Simulation summary

With DFT (r2SCAN), we obtain for monoclinic LaZrNbN3 (P21/m, #11) a states at the Fermi level of 0.32 per eV per atom.

Calculations on La4GeSiSe2 (Imma) with r²SCAN+rVV10 yield a states at the Fermi level of 0.15 per eV per atom.

With DFT (r2SCAN), we obtain for Zr8Al (I4/mmm) a states at the Fermi level of 0.92 per eV per atom.

Calculations on YNi6Ga4 (P-6m2) with DFT (r2SCAN) yield a states at the Fermi level of 0.62 per eV per atom.